compound & symmetry & system & method & remark & result \\
\hline
ScTiCo2 & P4/mmm & Nb substituting for Sc, 1 in 8 & r²SCAN & doubtful & substitution energy 0.6 eV \\
titanium (0001) on a lanthanum oxychloride (001) (matlockite structure) substrate & - & - & r2SCAN+rVV10 & this method failed a lab check: a work of adhesion's change between two substrates & work of separation 1.03 J/m²; work of adhesion (at most twice the metal's surface energy) 1.03 J/m²; contact angle 125 degrees \\
cubic InP & F-43m, no. 216 & Mg_{In}-P_{In} complex & HSE & shallow levels aren't counted & highest stable charge 1 e; lowest stable charge -1 e \\
lanthanum yttrium antimonide (La₃YSb₂) & Immm, no. 71 & - & r2SCAN+rVV10 & - & interband ε2 (0.5 eV) 32; interband ε2 (0.75 eV) 30; interband ε2 (1 eV) 23; interband ε2 (1.25 eV) 20; interband ε2 (1.5 eV) 14; interband ε2 (2 eV) 11 \\
ZnGeAsP & Cc & Sb on Ge's site & DD-RSH-CAM & - & transition level above valence band (+1/0) 1.43 eV; transition level below conduction band (+1/0) 0.25 eV; transition level above valence band (0/-1) 1.57 eV; transition level below conduction band (0/-1) 0.11 eV \\
calcium zinc oxide (Ca₂ZnO₃) & Immm, no. 71 & free holes & r2SCAN + spin-orbit coupling & - & Seebeck coefficient at 900 K (doping 1e+18 per cm³) 874 μV/K; Seebeck coefficient at 900 K (doping 1e+19 per cm³) 676 μV/K; Seebeck coefficient at 900 K (doping 1e+20 per cm³) 477 μV/K; Seebeck coefficient at 900 K (doping 1e+21 per cm³) 279 μV/K \\
TiCoNi2 & P4/mmm & - & r²SCAN & - & site moments (Ti) -0.33 μB; site moments (Co) 0.95 μB; site moments (Ni) 0.25 μB \\
barium tin oxide (Ba₆SnO₂) & C2/m, no. 12 & (001) surface plane & RPBE & - & adsorption energy of N by RPBE -0.29 eV \\
Cu2AgAu8 & Cmmm & - & r²SCAN & - & mean Bader charge (Cu) 0.36 e; mean Bader charge (Ag) 0.30 e; mean Bader charge (Au) -0.13 e \\
W2Fe3Si & P63/mmc & - & r²SCAN & - & site moments (W) 0.09 μB; site moments (Fe) 2.45 μB; site moments (Si) -0.07 μB \\
lanthanum gallium selenide (LaGaSe₂) & Pmc2₁, no. 26 & (110) surface plane & r2SCAN+rVV10 & about 0.6 eV more on a face of like energy & surface semilocal ionisation energy 3.47 eV; surface semilocal electron affinity 2.90 eV \\
PbCeOS2 & P4/nmm & - & r²SCAN & - & states at Fermi level with spin-orbit coupling 0.82 per eV per atom \\
AgBS₂ & P2₁, no. 4 & - & r2SCAN + spin-orbit coupling & - & valence spin splitting 20 meV; conduction spin splitting 14 meV \\
magnesium hafnium zirconium nitride (Mg₂HfZrN₄) & P2/m, no. 10 & (010) biaxial strain, ε = +3.6% & GGA-PBEsol & - & calculated band gap 1.0 eV \\
AsHK₄ & C2/c, no. 15 & - & r2SCAN+rVV10 shifted to the HSE06 gap & - & calculated onset above band gap 0.10 eV; onset of direct absorption at 10 per μm 1.42 eV; direct absorption at 589 nm 22 per μm; efficiency of an ideal solar cell 0.5 μm thick by direct absorption 29.4 % \\
thallium manganese fluoride (TlMnF₆) & P-1, no. 2 & - & r2SCAN + spin-orbit coupling & - & orbital moments (spins along [−0.75 1 −0.66], Mn) -0.031 μB \\
manganese iron telluride (Mn₃FeTe₄) & P-3m1, no. 164 & - & r²SCAN & - & net magnetic moment 0.1 μB per atom \\
KSbP2O8 & R-3 & As substituting for O (4-fold site), 1 in 32 & HSE & - & calculated widest gap near the Fermi level 2.035 eV; calculated gap between filled and empty levels 1.079 eV; net spin moment of the cell 1 μB; largest spin moment on one atom 0.390 μB \\
enargite-type Cu₃PS₄ & - & Hᵢ, growth conditions most conducive to defect formation & r2SCAN with HSE06 band edges & - & formation energy with Fermi level in mid gap 1.87 eV \\
Ge₂LaO₈Pa & I-4m2, no. 119 & - & r²SCAN & - & electrons per atom (filled shells, O 2p) 4.8; band centre from the valence band top (filled shells, O 2p) -1.91 eV \\
lanthanum cobalt gallium carbide (LaCo₂GaC) & Cmcm, no. 63 & - & r²SCAN & - & states at the Fermi level 0.61 per eV per atom \\
Ag2MnTe3 & C2/c & - & r2SCAN+rVV10 & - & magnetisation 0.27 T; spin polarisation at Fermi level 66 % \\
intermetallic Sc₃PdPt₂In₃ & P-62m, no. 189 & - & r²SCAN & - & nearest neighbours (Pd–In) 2.69 Å; nearest neighbours (Pt–In) 2.80 Å; nearest neighbours (Sc–Pt) 2.89 Å \\
spinel MgSc₂Te₄ & - & - & r²SCAN & - & band gap's slope at 300 K -0.06 meV/K; band gap's zero point shift -39 meV; band gap's shift at 300 K -47 meV; band gap's change from 0 to 300 K -8 meV; mean electronic permittivity 8.30 \\
CoSb3(PO4)6 & P1 & - & r2SCAN+U & - & energy above hull 0.0 meV/atom; density 3.74 g/cm³; formation energy with spin-orbit coupling -2.097 eV/atom \\
Y2BiO2 & I4/mmm & +3% uniaxial strain along [100] & r²SCAN & - & density of states within about 0.2 eV of the Fermi level 0.123 states/eV per atom \\
C₂₆H₃₈Ge₂N₄ & P-1, no. 2 & - & r2SCAN+rVV10 & - & formation energy -0.1 eV per atom \\
wurtzite TeZn & P6₃mc, no. 186 & Fe_{Zn}, 25% Fe doping & r²SCAN & - & lattice constant a 4.316 Å; lattice constant c 7.112 Å; mean distance from the doped site to its 4 nearest neighbours 2.648 Å; change in volume per atom 0.328 % \\
hexagonal Sb₂Te & P-3m1, no. 164 & (10-10) biaxial strain, ε = -0.75% & HSE06+D3(BJ) & - & calculated band gap 0.0 eV \\
rhodium copper antimonide (Rh₂CuSb) & Fm-3m, no. 225 & - & r²SCAN & elastically unstable & elastic constant (C12) 242 GPa; elastic constant (C44) 94.1 GPa \\
As₂O₁₂SZr₂ & Cc, no. 9 & - & r²SCAN & - & mean Bader basin volume (Zr) 10.2 Å³; mean Bader basin volume (As) 7.7 Å³; mean Bader basin volume (S) 3.5 Å³; mean Bader basin volume (O) 17.4 Å³ \\
crystalline W₃TiN₄ electrode on amorphous zirconia, interfacial oxygen 7 nm⁻² & - & - & r2SCAN with HSE06 band edges & a learned potential made the glass; doubtful & hole barrier 3.112 eV \\